Q: What does HSE06 give for Ta on Sn's site next to a vacancy of Sn in rutile SnO2 [P42/mnm] (remark: Ta_Sn–v_Sn(+1) can rearrange into a lower defect; the host may rearrange around Ta_Sn–v_Sn(+1); Ta_Sn–v_Sn can rearrange into a lower defect)?
A: The net spin magnetic moment m$_s$ at defect charge +1 is 0 Bohr magnetons.

Q: What does r2SCAN give for SmPd3S4 [Pm-3n] (remark: 4f moments left out)?
A: The magnetization M is 0.00 Bohr magnetons per atom.

Task: estimate the r²SCAN+U result for triclinic Pu$_3$InBa$_4$O$_{12}$ [P$\bar{1}$].
Answer: main component V$_{zz}$ of the EFG tensor at In 8.07 ×10²¹ V/m², asymmetry parameter of the electric field gradient at In 0.30, absolute value of the nuclear quadrupole coupling constant of indium 151 MHz and max. NQR freq. (In) 24.9 MHz

Q: What does r2SCAN give for orthorhombic KBTeO$_5$ [Pna2$_1$]?
A: The magnetization M is 0.00 Bohr magnetons per atom.

Task: estimate the r2SCAN result for $\mathrm{Pb_{Bi}}$ (site 1 of 2) in tetragonal Bi$_5$Ca$_8$S [I$\bar{4}$] (1 in 10).
Answer: unit cell dimension a 9.472 Å, c 9.685 Å, average distance from the dopant site to its 8 nearest neighbors 3.382 Å and change in average atomic volume 0.482 %

Task: estimate the r2SCAN result for orthorhombic SnHgAg$_2$S$_2$Se$_2$ [Amm2] (remark: doubtful).
Answer: extinction coefficient at 589 nm 0.818

Q: What does r2SCAN give for La2Pt3Sb [Fmmm]?
A: The absorption cross section per unit volume of a small sphere in water from 400 to 700 nm is 15 μm²/μm³ and the absorption cross section per unit volume of a small sphere in water from 700 to 1350 nm is 4.5 μm²/μm³.

Task: estimate the r2SCAN result for monoclinic bismuth(III) phosphate (BiPO$_4$) [P2$_1$/m].
Answer: Bi RMS displacement per axis at 0 K 0.032 Å, P RMS displacement per axis at 0 K 0.040 Å and O RMS displacement per axis at 0 K 0.062 Å

Q: What does r2SCAN give for orthorhombic WIn$_2$O$_6$ [P2$_1$2$_1$2$_1$]?
A: The distance to the convex hull is 15 meV/atom, the cohesive energy E$_c$ is 5.35 eV/atom, the ρ is 7.62 g/cm^3 and the energy of formation including the spin-orbit interaction is -2.035 eV/atom.

Task: estimate the HSE06 result for tetragonal erbium orthophosphate (ErPO$_4$) [I4$_1$/amd] (remark: 4f levels left out).
Answer: theoretical smallest direct band-gap energy E$_g$,dir 8.09 eV

Task: estimate the r2SCAN result for orthorhombic CrTiB$_3$ [Cmcm].
Answer: ΔH$_f$ -0.79 eV/atom

Task: estimate the r²SCAN shifted to the HSE06 gap result for orthorhombic SrB$_5$O$_7$F$_3$ [Cmc2$_1$].
Answer: index of refraction along a at a wavelength of 589 nm 1.54, index of refraction for b-polarized light (589 nm) 1.48 and index of refraction for c-polarized light (589 nm) 1.53

Q: What does r²SCAN + SOC give for tetragonal RhCoSc$_2$ [P4/mmm]?
A: The m$_{orb}$(Co) for M ∥ c is 0.038 Bohr magnetons, the m$_{orb}$(Rh) for M ∥ c is -0.002 Bohr magnetons, the μ$_{orb}$ of Sc (spins ∥ a) is -0.004 Bohr magnetons and the μ$_{orb}$ of Co (spins ∥ a) is 0.039 Bohr magnetons.

Q: What does r²SCAN shifted to the HSE06 gap give for CaZrO3 [Pbam]?
A: The direct absorption edge (α = 1 μm⁻¹) is 5.73 eV, the theoretical absorption threshold measured from the band-gap energy is 0.39 eV, the direct absorption edge (α = 10 μm⁻¹) is 6.02 eV, the coefficient of direct absorption for 589 nm light is 0.00 per μm and the ideal solar cell efficiency for a 0.5 μm thick absorber with direct absorption only is 0.0 %.

Q: What does r²SCAN+rVV10 give for the (010) face of orthorhombic lutetium tritelluride (LuTe$_3$) [Cmcm]?
A: The workfunction is 4.91 eV.

Q: What does r2SCAN give for hexagonal Mo$_2$TiC$_3$ [P6$_3$/mmc]?
A: The ρ is 7.43 g/cm^3, the cohesive energy E$_c$ is 6.83 eV/atom and the D(E$_F$) is 0.294 per eV per atom.

Task: estimate the r²SCAN+rVV10 shifted to the HSE06 gap result for Li4Sm3DyTe8 [R-3m] (remark: 4f levels left out).
Answer: theoretical absorption threshold measured from the band-gap energy 1.25 eV, direct absorption edge (α = 10 μm⁻¹) 2.70 eV, coefficient of direct absorption for 589 nm light 0.059 per μm and ideal solar cell efficiency for a 0.5 μm thick absorber with direct absorption only 5.9 %

Q: What does r²SCAN+rVV10 give for non-crystalline IGTO (Sn:Ga:In = 58:35:7) (remark: a learned potential made the glass; this method failed its lab check; its conductivities tend to be low)?
A: The Allen–Feldman κ at 600 K is 0.958 W/(m·K).

Task: estimate the r²SCAN+rVV10 result for Na2H2P2O7·6H2O [C2/c].
Answer: K$_0$ 31 GPa

Task: estimate the r²SCANh result for MnZnF4 [P-1] (remark: not the ground state; doubtful: it includes the strain energy of another functional's geometry).
Answer: energy relative to the ordered Pnc2 structure 1.159 meV/atom

Task: estimate the r2SCAN result for tetragonal ZnAu$_2$Sc$_2$ [P4/mbm].
Answer: main component V$_{zz}$ of the EFG tensor at Sc 3.13 ×10²¹ V/m², asymmetry parameter of the electric field gradient at Sc 0.33, absolute value of the nuclear quadrupole coupling constant of scandium 16.6 MHz, max. NQR freq. (Sc) 3.53 MHz, main component V$_{zz}$ of the EFG tensor at Zn 6.05 ×10²¹ V/m² and asymmetry parameter of the electric field gradient at Zn 0.00

Task: estimate the r2SCAN result for tetragonal Pt$_4$Pd$_3$W [I4/mmm].
Answer: optical dielectric constant (real part, 633 nm) -14 and dielectric loss factor ε″ at 633 nm wavelength 29

Q: What does vdW-DF3-opt1 give for rhombohedral tin(IV) selenide (SnSe$_2$) [R$\bar{3}$m]?
A: The wavenumber of the lowest-lying optical phonon at the Brillouin zone centre (negative if imaginary) is 96.99 cm⁻¹.

Q: What does r2SCAN give for hexagonal V$_2$CIn [P6$_3$/mmc]?
A: The wavenumber of the lowest-lying optical phonon at the Brillouin zone centre (negative if imaginary) is 69.30 cm⁻¹.